Simulation summary

## CrMn₃S₈ in R3̄m
r2SCAN+rVV10 results
monolayer thickness excluding van der Waals radii: 2.82 Å
interlayer d-spacing of the bulk: 5.84 Å
minimum interatomic separation between neighbouring layers: 3.58 Å

## GeAs₂ in Pbam
r2SCAN+rVV10 results
monolayer thickness excluding van der Waals radii: 6.00 Å
interlayer d-spacing of the bulk: 7.50 Å
minimum interatomic separation between neighbouring layers: 3.27 Å